Calculated properties

crystal	space group	method	result
Cr3Te4	C2/m, No. 12	PBE	unit cell volume (Z = 2) 346.5 Å³
AlScSi2	P-3m1, No. 164	r2SCAN	unit cell volume 142.6 Å³; number of formula units Z 2
TlLuS2O8	R-3, No. 148	r2SCAN+rVV10	unit cell volume (hexagonal axes) 514.8 Å³; number of atoms in the cell 36
TaCu3Se2S2	Pmn21, No. 31	r2SCAN	unit cell volume (Z = 2) 323.4 Å³
Li5H4F	R-3m, No. 166	PET-MAD-S 1.6 (machine-learned potential)	unit cell volume (hexagonal axes, Z = 3) 240.9 Å³
Ag2Ba4N	I4/mmm, No. 139	r2SCAN	unit cell volume 512.4 Å³; number of atoms in the cell 14
AlMoSb	I4mm, No. 107	r2SCAN+D3(BJ)+SOC	unit cell volume (6 atoms) 100.5 Å³
NbSnSrNaO6	F-43m, No. 216	MACE-MPA-0 (machine-learned potential)	unit cell volume 534.1 Å³; number of atoms in the cell 40; volume per atom 13.35 Å³
ordered Si0.5Sn0.5	P-6m2, No. 187	PBE	unit cell volume (8 atoms) 223.2 Å³
MnP-type PdSi	Pnma	PET-OMat-S (machine-learned potential)	unit cell volume 120.4 Å³; number of formula units Z 4
Bi2K	P63/mmc, No. 194	r2SCAN	unit cell volume 433.6 Å³; number of formula units Z 4
Ba3Ge4Si2	C2/m, No. 12	r2SCAN	unit cell volume 506.7 Å³; number of atoms in the cell 18
SrLiAs	P-6m2, No. 187	LDA	unit cell volume 68.07 Å³; number of atoms in the cell 3
Cs2Se2	Pbam, No. 55	r2SCAN+rVV10	unit cell volume 296.2 Å³; number of formula units Z 2
Nb2Ta2C3Si	R3m, No. 160	LDA	unit cell volume (hexagonal axes) 295.4 Å³; number of formula units Z 3
PbSnPAs	R3m	MACE-MPA-0+D3(BJ) (machine-learned potential)	unit cell volume (hexagonal axes) 383.0 Å³; number of atoms in the cell 12
Pb3Bi2Te6	Cmcm	r2SCAN+rVV10	unit cell volume (44 atoms) 1514 Å³
WAs2	P-6m2, No. 187	MACE-MPA-0 (machine-learned potential)	unit cell volume (Z = 1) 56.62 Å³
Fe2Mn5	C2/c, No. 15	r2SCAN	unit cell volume 372.7 Å³; number of formula units Z 4; volume per atom 13.31 Å³
Cr4HO6	R3, No. 146	r2SCAN+U	unit cell volume (hexagonal axes) 294.0 Å³; number of formula units Z 3
tetragonal TiBaO3	-	SCAN	unit cell volume 64.80 Å³; number of formula units Z 1
PtLaZn	P4/nmm, No. 129	PBEsol	unit cell volume (6 atoms) 127.2 Å³
SiO2	P6222, No. 180	PBE+D3(BJ)	unit cell volume 124.5 Å³; number of formula units Z 3
MgCsAsO4	P21/c, No. 14	r2SCAN	unit cell volume 516.9 Å³; number of atoms in the cell 28
Pt2Sc2Mg	P4/mbm, No. 127	r2SCAN	unit cell volume (Z = 2) 191.0 Å³
Ni2TaB2	I4/mmm, No. 139	r2SCAN	unit cell volume 95.90 Å³; number of formula units Z 2; volume per atom 9.590 Å³
α-MgSO4	-	PET-OMAD-S (machine-learned potential)	unit cell volume 266.9 Å³; number of atoms in the cell 24; volume per atom 11.12 Å³
PbSi3Ge4	P3m1	PBEsol	unit cell volume (Z = 2) 374.5 Å³
AgBiP2S6	C2	HSE06	unit cell volume 527.2 Å³; number of atoms in the cell 20
K2MgMoO2(AsO4)2	P1	r2SCAN	unit cell volume 970.9 Å³; number of formula units Z 4; volume per atom 15.17 Å³
Ba3Hg4Pb7	C2/m	r2SCAN	unit cell volume (28 atoms) 906.4 Å³
ScFeMgO4	P4122, No. 91	r2SCAN+U	unit cell volume (Z = 4) 311.6 Å³; volume per atom 11.13 Å³